At the r2SCAN+rVV10 level, monoclinic PtRhSe4 (P2/m) shows a rhodium electric field gradient (V_zz) of 3.60 ×10²¹ V/m² and a η_Q(Rh) of 0.27.
At the HSE06 level, hexagonal BaGa2Pd3 (P6/mmm) shows a minimum optical phonon frequency ω_min at the Γ point (imaginary modes negative) of 30.34 cm^-1.
At the r2SCAN+rVV10 level, tetragonal Ga6HfTa (P4/mmm) shows an incompressibility of 132 GPa.
At the PET-MAD-S 1.6+D3(BJ) (machine-learned potential) level, YNbO4 (I41/amd) shows a minimum optical phonon frequency ω_min at the Γ point (imaginary modes negative) of 67.41 cm^-1, a Tr(κ_L)/3 at 300 K of 3.869 W m⁻¹ K⁻¹, an in-plane (⊥ c) lattice thermal conductivity at 300 K of 3.371 W m⁻¹ K⁻¹, a κ_L along the c axis at 300 K of 4.867 W m⁻¹ K⁻¹ and an isotopically pure lattice thermal conductivity κ_pure at 300 K, averaged over x, y and z of 3.872 W m⁻¹ K⁻¹.
According to r²SCAN, monoclinic NdTaO4 (neodymium orthotantalate) (P2_1/c) has a shear modulus G of 50.2 GPa, a Young's modulus E of 136 GPa, a Poisson's ratio of 0.35, a ρ_calc of 8.13 g/cm^3, a bulk modulus of 149 GPa and an A_U of 6.2.
At the r²SCAN level, BaRhIrAs2 (I-4m2) shows an As 4s orbital occupancy per atom of 1.7, an As 4s-band center vs. E_F (occupied states) of -12.07 eV, an As 4p orbital occupancy per atom of 3.8 and an As 4p-band center vs. E_F (occupied states) of -4.50 eV.
According to HSE06, a film of AgAlTe2(110) on ZnSnSb2(110) (remark: not checked against measurements) has a valence band offset (AgAlTe2 relative to ZnSnSb2) of -0.89 eV and a conduction band offset (AgAlTe2 relative to ZnSnSb2) of 0.71 eV.
According to r2SCAN0, kesterite CZGeS has a ΔE_f of -0.67 eV atom⁻¹.
At the revTPSS level, a Ga-on-B substitution in orthorhombic ruthenium diboride (12.5% Ga) shows an average DOS within approximately ±0.4 eV of the Fermi level of 0.268 states/eV per atom.
According to r²SCAN, trigonal B2GeRh9Y3 (P-3m1) has a ΔE_f of -0.72 eV atom⁻¹.
According to RPBE, hexagonal Pb3Y5 (P6_3/mcm) has an average volume per atom of 30.5 Å^3/atom.
At the r²SCAN level, tetragonal B2Ge4Ni9 (I-42m) shows an average volume per atom of 10.9 Å^3/atom.
At the r²SCAN level, ScZr6Fe2 (C2/m) shows a Sc-3d N(E_F) per eV per Sc atom of 0.54, a Zr-4d N(E_F) per eV per Zr atom of 0.80 and a Fe-3d N(E_F) per eV per Fe atom of 0.47.
According to r2SCAN with HSE06 band edges, an O-on-P substitution in tetragonal CdP2 (cadmium diphosphide) (I4_122) (in the growth that favours it most) has an E_form (E_F at midgap) of 1.93 eV.
At the r2SCAN's bands fitted to HSE06's (with spin-orbit coupling) level, monoclinic Cu2GeS2Se2Zn (C2) shows an input bandgap (HSE06+SOC) of 1.19 eV.
According to r²SCAN, monoclinic Ag2S4SnY (P2/m) has an incompressibility of 72 GPa.
At the r²SCAN level, orthorhombic GaLa3OS5 (Pnma) (at 600 K) shows a cubic anharmonic force as a percentage of the harmonic force at classical thermal displacements of 23, a 4ph percentage of the scattering rate of heat-carrying modes of 14 and a percentage of κ_lat carried by phonon coherences of 31.
At the r2SCAN+rVV10 level, tetragonal As2CaCeO8 (I-4m2) shows a ΔE_f of -2.44 eV atom⁻¹.
At the r²SCAN level, tetragonal Cu3F10Tl4 (I4/mmm) shows a total spin moment M_spin with spin–orbit coupling (SOC) of 2.99 μB per formula unit.
According to r2SCAN+rVV10, P63/m AcBr3(10-10) on Cmce P(010) has an interfacial work of separation of 0.16 J/m2, a shortest nearest-neighbor distance across the interface of 3.30 Å and a dipole potential step across the interface of 0.09 eV.
At the MACE-MPA-0 (machine-learned potential) level, trigonal AlGa4InSb6 (P3m1) (-4.5% uniaxial strain along [11-20], other dimensions held) shows a minimum optical phonon frequency ω_min at the Γ point (imaginary modes negative) of 25.74 cm^-1.
According to HSE06, monoclinic Ca3N2Sn2 (P2_1/m) has a magnetization M of 0.00 μ_B/atom.
According to r²SCAN, monoclinic AgCsF6Na (C2) has an Ag magnetic moment of 0.38 μB.
According to r2SCAN + spin-orbit coupling, monoclinic IrO6Sr2Ta (C2/m) has a S (undoped, τ ∝ 1/DOS, 900 K) of -979 uV/K.